First-principles data

Compound, Space group, Method, Largest static d for like polarisations [pm/V], Powder-averaged static d [pm/V]
BaSiTeO6, P312, "r²SCAN, static, by perturbation theory", 2.87, 1.984